First-principles data

compound, symmetry, method, remark, result
calcite-type barium carbonate, -, DFT-r2SCAN, -, total magnetic moment per formula unit 0.00 μB
AlB2-type CaGa2, -, DFT-r2SCAN, -, total spin moment per formula unit 0.00 μB
S2Se2VW, P3m1, r2SCAN+rVV10, another spin order may be lower, total spin moment per formula unit 0.97 μB
CoCu2Ni, P-6m2, DFT-HSE06, -, total magnetization per formula unit 2.91 Bohr magnetons
Ni4Si3SnV4, P-43m, DFT-PBE, another spin order may be lower, total magnetization per formula unit 3.91 Bohr magnetons
Ag9Au2Sb, C2/m, DFT-PBEsol, -, net magnetic moment 0.00 μB/formula unit
Ta14HgGa3SnC10, P3m1, DFT-r2SCAN, -, total spin moment per formula unit 0.00 μB
manganese(II) tungstate, I41md, DFT-PBEsol, -, net moment per formula unit 0.00 μB
CHf2O2, Pmn21, r2SCAN+rVV10, -, M_tot 0.00 μB per formula unit
MgO4Tl2, Fd-3m, DFT-r2SCAN, -, total spin moment per formula unit 0.00 μB
FeMgPdPt, Pmmm, DFT-PBEsol, another spin order may be lower, total magnetization per formula unit 3.47 Bohr magnetons
Li2NbSbO6, R3, DFT-r2SCAN, -, net magnetic moment 0.00 μB/formula unit
Ba2La2CoTe2O12, R-3, PBEsol+SOC, other calculations of this phase find no net moment, magnetic moment 2.99 μB/formula unit
AsCo2FO4, I41/amd, r2SCAN+U+rVV10, -, total spin moment per formula unit 0.00 μB
V3S3SeTe2, Cm, HISS, another spin order may be lower, total magnetic moment 3.00 μB per formula unit
F6MoNa2, P-31m, MS1, -, total magnetic moment per formula unit 2.00 μB
Gd2InZn2, P4/mbm, DFT-HSE06, another spin order may be lower, total spin moment 15.31 μB per formula unit
Co3Cu2Ni3, R-3m, DFT-PBE, another spin order may be lower, net moment 6.65 μB/formula unit
KW2SbO8, P1, DFT-r2SCAN, -, magnetic moment 0.00 μB per formula unit
Cu7Nb, Fm-3m, OFR2, -, magnetic moment 1.68 μB per formula unit
FeGeO2, Cm, r2SCAN+rVV10, -, net magnetic moment 0.00 μB per formula unit
GaNaP2Rb4, Ibam, DFT-PBEsol, -, magnetic moment 0.00 μB per formula unit
K5Hg3, P63/mcm, r2SCAN+rVV10, -, magnetic moment 0.00 μB/formula unit
B2CLaPd2, I4/mmm, DFT-r2SCAN, -, total magnetic moment per formula unit 0.00 μB
Li2Cu4AlSi, P4/mmm, DFT-r2SCAN, -, magnetic moment 0.00 μB per formula unit
Co2Si, Fm-3m, DFT-r2SCAN, other calculations of this phase find no net moment, magnetic moment 0.87 μB per formula unit
Co4Fe3Ni, Amm2, DFT-PBEsol, another spin order may be lower, magnetic moment per formula unit 14.26 μB
Bi11Fe12K4NaO38, I-4m2, r2SCAN+rVV10, -, magnetic moment per formula unit 0.00 μB
wurtzite indium(III) antimonide, P63mc, r2SCAN+rVV10, -, magnetic moment per formula unit 0.00 μB
nickel(II) pyrophosphate, Fdd2, r2SCAN+U, -, total spin moment 0.00 μB/formula unit
iron(III) oxybromide, P21/c, r2SCAN+U+rVV10, -, net magnetic moment 0.00 μB/formula unit
Li2CrSiN4, I-4, DFT-r2SCAN, -, magnetic moment 0.00 μB/formula unit